Compound  Space group  System  Method  Remark  Surface energy [J/m²]
SiI2Br  C2/m  (100) face  r2SCAN+rVV10  -  0.11
D023 Al3Zr  I4/mmm  (114) face, Al3Zr termination above Al3Zr  r²SCAN  -  1.50
Tb3Pd7P4  C2/m  (001) surface, ending in half a plane of Pd over Pd and Tb  r²SCAN  -  1.31
Co6FeGe  P-6m2  (11-20) face  r²SCAN  perhaps lowered by a distortion  1.77
C15 Rh2Gd  -  (111) face, a half-occupied layer of Rh termination above Gd  r²SCAN  -  1.87
RhNi3Si8  Pm-3m  (221) face, without spin polarization  RPBE  -  1.02
WSb2O6  P-1  (101) face  r²SCAN  -  0.47
Al8In3MoSb12  P1  (32-3) face  r2SCAN+rVV10  -  0.69
ordered Hf1.5Zr0.5C  R-3m  (0001) face  r²SCAN  -  1.79
Sc3TlN  Pm-3m  (111) surface  r²SCAN  -  1.75
Zn3Se2S  Cc  (33-1) face  r²SCAN  -  0.46
Sr5As3H  P63/mcm  (0001) face, a half-occupied layer of Sr2H termination above Sr3As3  r2SCAN+rVV10  -  0.69
Cu3Mn  I4/mmm  (112) face, Cu3Mn termination above Cu3Mn  r²SCAN  -  1.58
Ho3S2  R-3m  (0001) face  r²SCAN  -  1.21
Y3As2Te  P-3m1  (10-10) face, Y (out of YAs) termination above As (out of YAs) and YTe  r2SCAN+rVV10  -  1.42
ReV2H  I-4m2  (103) face, alternative termination  r²SCAN  -  2.69